* ZrPtAs2Cl2 in P2/m: PBE+D3(BJ) volume of the conventional unit cell (Z = 1) 127.7 Å³
* FeGaGe in P4/nmm: HSE06 unit cell volume 84.33 Å³, number of formula units Z 2